Computed values

a thermal average over PBEsol's bands (fitted to HSE06's, with spin-orbit coupling) gives 2H-LiTaSe2 in P63/mmc (carriers: electrons) a HSE06 conductivity effective mass of electrons of 0.477 m_0.